Computed values

| formula | symmetry | system | theory | result |
|---|---|---|---|---|
| CaSc3Zn4 | P4/mmm | - | r2SCAN meta-GGA | EFG tensor eigenvalue Vzz for Ca -0.32 ×10²¹ V/m²; electric field gradient asymmetry η at the calcium nucleus 0.00; magnitude of e²qQ/h at the Ca site 0.319 MHz; maximum calcium nuclear quadrupole resonance (NQR) frequency 0.068 MHz; EFG tensor eigenvalue Vzz for Zn 1.09 ×10²¹ V/m²; electric field gradient asymmetry η at the zinc nucleus 0.75 |
| trigonal Tl6O2Se | P31m, no. 157 | - | r²SCAN+rVV10 | average QTAIM charge of Tl 0.53 e; average QTAIM charge of O -1.17 e; average QTAIM charge of Se -0.86 e |
| trigonal AlFe8Zr3 | P3m1, no. 156 | - | r2SCAN meta-GGA | bulk modulus 141 GPa |
| CsMgAlS3 | C2221 | no spin | r²SCAN+rVV10 | ρ 2.79 g/cm3; cohesive energy (E_coh) 4.05 eV per atom |
| tetragonal Ni5GeB | P4/mmm, no. 123 | - | r2SCAN meta-GGA | ħω_p 3.68 eV; RMS Fermi velocity 2.71 ×10⁵ m/s; ρλ 11.2 ×10⁻¹⁶ Ω m²; ħω_p,min 3.53 eV; maximum plasma frequency 3.96 eV; resistivity scaling figure of merit ρλ for the best axis 10.0 ×10⁻¹⁶ Ω m² |
| tetragonal SnAlTi2 | I-4m2, no. 119 | - | r2SCAN meta-GGA | ρ × λ (worst axis) 16.6 ×10⁻¹⁶ Ω m² |
| B19 RhMo (001) surface | Pmma, no. 51 | film thickness 9.6 Å | HSE06 hybrid DFT | N(E) within ~0.2 eV of EF 0.799 states/eV per atom |
| Ni2AuGe4 | R-3m | - | r2SCAN meta-GGA | ΔEf -0.12 eV per atom |
| orthorhombic Hg3GeI2 | Cmce, no. 64 | - | r²SCAN+rVV10 | lowest zone-centre optical mode frequency -11 cm⁻¹; max. Gamma-point phonon frequency (incl. LO/TO splitting) 257 cm⁻¹ |
| monoclinic Cd2MgTe3 | Cc, no. 9 | hole carriers | HSE06 + SOC | maximum power factor per unit relaxation time (PF/τ) at 300 K 6.6 ×10¹⁰ W/(m K² s); maximum power factor per unit relaxation time (PF/τ) at 600 K 18 ×10¹⁰ W/(m K² s); maximum power factor per unit relaxation time (PF/τ) at 900 K 31 ×10¹⁰ W/(m K² s) |
| cubic CoTeSe | P2_13, no. 198 | - | r²SCAN + SOC | spin part of the magnetisation 0.20 T |
| Ni2Mn3Ti(PO4)6 | P1 | - | r²SCAN+U shifted to the HSE06 gap | long-wavelength index of refraction 1.91; ε_inf 3.66; RI at 589 nm 2.09; optical anisotropy Δn in the long-wavelength limit 0.061; birefringence (λ = 589 nm) 0.247; E_onset (direct absorption, α = 1/μm) 2.34 eV |